First-principles data

| Compound | Space group | Method | Result |
|---|---|---|---|
| Ca2AuSn | Fm-3m | DFT (r2SCAN) | volume of the conventional unit cell 413.4 Å³; number of formula units Z 4 |
| CrCo3 | Pm-3m | MS-PBEl | volume of the conventional unit cell (Z = 1) 40.66 Å³; volume per atom 10.17 Å³ |
| Na4SrGe2Se6 | C2 | r²SCAN+rVV10 | volume of the conventional unit cell (Z = 2) 664.6 Å³ |
| InGaAl4P2As4 | C2/m | DFT (r2SCAN) | volume of the conventional unit cell 440.5 Å³; number of formula units Z 2; volume per atom 18.35 Å³ |